First-principles data

r²SCAN gives CaRh12B6 in No. 166 a reflectance (450 nm) of 56 %, a reflectance (550 nm) of 57 %, a reflectance (633 nm) of 60 % and a reflectance (650 nm) of 61 %.
r²SCAN gives Y4IrAl in F-43m a reflectance (450 nm) of 56 %, a reflectance (550 nm) of 52 %, a reflectance (633 nm) of 45 % and a reflectance (650 nm) of 45 %.